Simulation summary

r²SCAN predicts that FeNi in Cm has a magnetisation of 1.85 T and a spin polarisation at Fermi level of -63 %. As measured, FeNi (Fm-3m) has a saturation magnetisation of 1.6 T (nominal composition, typical value).

r²SCAN gives HfCoRhSn in F-43m a magnetisation of 0.36 T and a spin polarisation at Fermi level of 100 %.

r²SCAN predicts that V2MnRu5 in I4/mmm has a magnetisation of 0.33 T and a spin polarisation at Fermi level of -14 %.

r²SCAN gives Fe2RhPt3 in Cmmm a magnetisation of 1.16 T and a spin polarisation at Fermi level of -46 %.